Simulation summary

formula & symmetry & functional & remark & net magnetic moment per formula unit [μB] \\
\hline
Np$_2$URb$_2$Te$_6$ & C2/m, #12 & r2SCAN+rVV10 & - & 10.00 \\
AlIrPt$_2$Co$_2$ & P4mm, #99 & HSE06 & another spin order may be lower & 4.73 \\